Simulation summary

With HSE06, we obtain for HfAg5 (space group P-62m) a volume of the unit cell (Z = 1) of 108.4 Å³.
Calculations on Ti3MoRu2 (space group Cmmm) with PBEsol yield a volume of the unit cell of 173.7 Å³, a number of atoms in the cell of 12 and a volume per atom of 14.48 Å³.
With PBE+U, we obtain for triclinic MnFeB2O6 (space group P-1, #2) a volume of the conventional unit cell (Z = 1) of 93.90 Å³.
Calculations on monoclinic ScGe2SbSe5 (space group Cm, #8) with r2SCAN yield a unit cell volume of 457.0 Å³, a number of formula units Z of 2 and a volume per atom of 25.39 Å³.
Calculations on rhombohedral La4Ti3O12 (space group R-3, #148) with PBEsol yield a volume of the unit cell (hexagonal axes, Z = 3) of 687.4 Å³.
With LDA, we obtain for monoclinic Ga3AlAs4 (space group Pm, #6) a cell volume of 177.8 Å³, a number of formula units Z of 1 and a volume per atom of 22.23 Å³.
With PBEsol, we obtain for zincblende ScN a cell volume of 113.5 Å³ and a number of atoms in the cell of 8.
With PBEsol, we obtain for orthorhombic AlIn3P2As2 (space group Fmm2, #42) a unit cell volume of 810.8 Å³, a number of formula units Z of 4 and a volume per atom of 25.34 Å³.
Calculations on monoclinic In3GaAsPSb2 (space group Cm, #8) with PET-OMat-S+D3(BJ) (machine-learned potential) yield a volume of the unit cell of 469.4 Å³, a number of formula units Z of 2 and a volume per atom of 29.34 Å³.
Calculations on tetragonal CsRh2Pb6 (space group P4/mbm, #127) with PBE yield a volume of the unit cell of 565.6 Å³ and a number of formula units Z of 2.
With PBEsol, we obtain for Ge5C (space group P-6m2) a volume of the conventional unit cell of 228.2 Å³, a number of formula units Z of 2 and a volume per atom of 19.02 Å³.
Calculations on AuCu3-type TmIn3 with HSE06+D3 yield a volume of the unit cell of 90.80 Å³ and a number of atoms in the cell of 4.
With LAK, we obtain for hexagonal LaOs2 (space group P63/mmc, #194) a cell volume V (12 atoms) of 240.4 Å³.
With HSE06, we obtain for rhombohedral InBiSe2 (space group R3m, #160) a volume of the conventional unit cell (hexagonal axes) of 361.7 Å³ and a number of formula units Z of 3.
With r²SCAN+rVV10, we obtain for rhombohedral Ra4CaSe5 (space group R-3m, #166) a unit cell volume (hexagonal axes) of 1094 Å³ and a number of formula units Z of 3.
With vdW-DF2, we obtain for monoclinic V5Au (space group P2/m, #10) a unit cell volume of 89.64 Å³ and a number of formula units Z of 1.
Calculations on monoclinic Mo2Sb3 (space group C2/m, #12) with SOGGA yield a unit cell volume of 406.4 Å³ and a number of atoms in the cell of 20.
Calculations on cubic CsBaP (space group F-43m, #216) with r2SCAN yield a volume of the unit cell (12 atoms) of 502.7 Å³.
With r²SCAN+rVV10, we obtain for tetragonal AgCuCdSiTe4 (space group I-4, #82) a conventional cell volume of 466.7 Å³ and a number of atoms in the cell of 16.
With EAM (force field), we obtain for tetragonal CoPt2 (space group I4/mmm, #139) a unit cell volume of 81.60 Å³, a number of formula units Z of 2 and a volume per atom of 13.60 Å³.
Calculations on cubic CaMg3S4 (space group Pm-3m, #221) with PET-OMAD-S (machine-learned potential) yield a cell volume V (Z = 1) of 150.2 Å³ and a volume per atom of 18.78 Å³.
Calculations on ScGaN2 (space group R-3m) with PW91 yield a volume of the conventional unit cell (hexagonal axes, 12 atoms) of 127.2 Å³.
With PBEsol, we obtain for Hf4Ni4Sn3Ge (space group P-43m) a volume of the unit cell of 213.3 Å³, a number of formula units Z of 1 and a volume per atom of 17.78 Å³.
With SevenNet-l3i5 (machine-learned potential), we obtain for orthorhombic SrRuO3 (space group Imma, #74) a unit cell volume of 251.9 Å³, a number of formula units Z of 4 and a volume per atom of 12.59 Å³.
With rigid-ion Morse (force field), we obtain for TiSi3O8 (space group P3m1) a conventional cell volume (12 atoms) of 221.8 Å³ and a volume per atom of 18.48 Å³.
With PBEsol, we obtain for hexagonal Ti3Pt3Si2Ge (space group P-6, #174) a cell volume V (Z = 1) of 133.2 Å³.
With r2SCAN, we obtain for monoclinic YCuSi2 (space group C2/m, #12) a unit cell volume of 269.4 Å³ and a number of formula units Z of 4.
With PBE+D3, we obtain for BiInO3 (space group Pnma) a volume of the conventional unit cell of 285.7 Å³ and a number of atoms in the cell of 20.
With r2SCAN, we obtain for orthorhombic ordered Ba0.5Sr0.5HfO3 (space group Cmcm, #63) a unit cell volume (40 atoms) of 566.0 Å³ and a volume per atom of 14.15 Å³.
With MACE-MPA-0 (machine-learned potential), we obtain for Sr2CdGeO5 (space group Pmm2) a volume of the conventional unit cell of 143.6 Å³ and a number of formula units Z of 1.
With r2SCAN, we obtain for orthorhombic NiRuIr (space group Imm2, #44) a unit-cell volume (Z = 2) of 76.68 Å³.
With r2SCAN, we obtain for rhombohedral Cs2Os2O9 (space group R-3m, #166) a unit-cell volume (hexagonal axes, 39 atoms) of 882.6 Å³ and a volume per atom of 22.63 Å³.